Crystal & Space group & System & Theory & Theoretical band gap [eV] \\
\hline
ordered Ta0.25Nb0.75Ru & P4/mmm, No. 123 & (110) surface, slab thickness = 4.3 Å & HSE12s & 0.00 \\